Calculated properties

* CaZnInBr5 [C2/c]: r²SCAN+rVV10 shortest Zn–Br distance 2.41 Å, shortest Ca–Br distance 2.77 Å, shortest In–Br distance 3.11 Å
* GdSb2O4Cl [P4/mmm]: DFT (r2SCAN) shortest Sb–O distance 2.16 Å, shortest Gd–O distance 2.38 Å, shortest Sb–Cl distance 3.32 Å
* CeNi2Ge2 [I4/mmm]: DFT (r2SCAN) shortest Ni–Ge distance 2.36 Å, shortest Ce–Ni distance 3.19 Å
* CuAt [I4/m]: r²SCAN+rVV10 NN Cu–Cu separation 2.45 Å, shortest Cu–At distance 2.70 Å